DFT results

| Formula | Symmetry | System | Functional | Work function φ [eV] |
|---|---|---|---|---|
| EuCdSn | P63mc | (10-11) surface, ending in half a plane of Eu over Cd | r2SCAN | 2.93 |